DFT results

r2SCAN meta-GGA run on Rb3(SeO4)F (No. 215) finished: volume of the conventional unit cell = 191.1 Å³, number of atoms in the cell = 9
r2SCAN meta-GGA run on Ru2Ge3 (P-4c2) finished: volume of the conventional unit cell (20 atoms) = 305.6 Å³, volume per atom = 15.28 Å³
r2SCAN meta-GGA run on K3Zr(SO4)F5·H2O (No. 14) finished: volume of the conventional unit cell = 972.4 Å³, number of atoms in the cell = 68
GGA-PBEsol run on SbGa2As3 (No. 156) finished: volume of the conventional unit cell = 155.8 Å³, number of formula units Z = 1, volume per atom = 25.97 Å³
r2SCAN meta-GGA run on HfTiSi4 (Pmma) finished: volume of the conventional unit cell = 182.1 Å³, number of formula units Z = 2
r2SCAN+U+rVV10 run on VBr2Cl (No. 12) finished: volume of the conventional unit cell (16 atoms) = 423.0 Å³
r2SCAN meta-GGA run on TiV3W6Hg2 (No. 2) finished: volume of the conventional unit cell (Z = 2) = 397.9 Å³, volume per atom = 16.58 Å³
GGA-PBEsol run on Pt3Ag (No. 65) finished: volume of the conventional unit cell = 122.1 Å³, number of formula units Z = 2
r2SCAN meta-GGA run on La3Pt2CuIn3 (No. 189) finished: volume of the conventional unit cell = 214.4 Å³, number of formula units Z = 1, volume per atom = 23.82 Å³
r2SCAN meta-GGA run on Zn2TiMoN4 (No. 6) finished: volume of the conventional unit cell (Z = 2) = 170.9 Å³
PET-OMat-S+D3(BJ) (machine-learned potential) run on CdHgZnTe3 (No. 156) finished: volume of the conventional unit cell = 391.5 Å³, number of atoms in the cell = 12, volume per atom = 32.63 Å³
r2SCAN+rVV10 run on Na3TaBr2F6 (No. 2) finished: volume of the conventional unit cell = 470.6 Å³, number of formula units Z = 2, volume per atom = 19.61 Å³
GGA-PBE run on TaNbSi (No. 62) finished: volume of the conventional unit cell (Z = 4) = 199.0 Å³
EAM (force field) run on CoNiCu (No. 156) finished: volume of the conventional unit cell = 33.78 Å³, number of formula units Z = 1
r2SCAN meta-GGA run on Ti5Re3OsPd (No. 6) finished: volume of the conventional unit cell = 149.9 Å³, number of formula units Z = 1
optB86b-vdW run on ZrTaSi (No. 129) finished: volume of the conventional unit cell = 108.4 Å³, number of formula units Z = 2
r2SCAN+U+rVV10 run on Rb2CaMnBr6 (No. 148) finished: volume of the conventional unit cell (hexagonal axes, 30 atoms) = 969.0 Å³
HSE06 hybrid DFT run on In3VO4 (No. 44) finished: volume of the conventional unit cell = 309.6 Å³, number of formula units Z = 2, volume per atom = 19.35 Å³
DFT-LDA run on InGaO3 (No. 155) finished: volume of the conventional unit cell (hexagonal axes) = 330.6 Å³, number of atoms in the cell = 30, volume per atom = 11.02 Å³
GGA-PBE run on AuCu3-type YPd3 finished: volume of the conventional unit cell = 70.36 Å³, number of formula units Z = 1
GGA-PBEsol run on B4P2AsSb (P-4m2) finished: volume of the conventional unit cell (Z = 1) = 107.6 Å³, volume per atom = 13.45 Å³
r2SCAN meta-GGA run on Ti5Co4Pd (No. 123) finished: volume of the conventional unit cell = 138.1 Å³, number of formula units Z = 1
r2SCAN meta-GGA run on BaPtBiO6 (No. 149) finished: volume of the conventional unit cell (Z = 1) = 148.0 Å³
GGA-PBEsol run on LaVO3 (lanthanum vanadite) (No. 221) (remark: not the ground state) finished: volume of the conventional unit cell (5 atoms) = 56.66 Å³, volume per atom = 11.33 Å³
r2SCAN meta-GGA run on Cs2BaMgH6 (No. 225) finished: volume of the conventional unit cell (Z = 4) = 790.0 Å³, volume per atom = 19.75 Å³
B3LYP run on B20 PtAl finished: volume of the conventional unit cell = 119.8 Å³, number of atoms in the cell = 8, volume per atom = 14.98 Å³
r2SCAN meta-GGA run on ordered Mg0.4Zn0.6S0.4Te0.6 (No. 160) finished: volume of the conventional unit cell (hexagonal axes, 30 atoms) = 793.3 Å³
GGA-PBEsol run on ordered W0.5Mo0.5Ge0.5Si1.5 (No. 38) finished: volume of the conventional unit cell = 164.2 Å³, number of atoms in the cell = 12
r2SCAN meta-GGA run on HfRhPtAu (No. 119) finished: volume of the conventional unit cell (Z = 2) = 130.9 Å³
RPBE+D4 run on zinc-blende GaSb (F-43m) finished: volume of the conventional unit cell (Z = 4) = 224.3 Å³
Stillinger-Weber (force field) run on CdHgZnSe3 (No. 44) finished: volume of the conventional unit cell (12 atoms) = 313.0 Å³
PET-MAD-S 1.6 (machine-learned potential) run on ZrRh6Au2 (No. 71) finished: volume of the conventional unit cell = 273.6 Å³, number of formula units Z = 2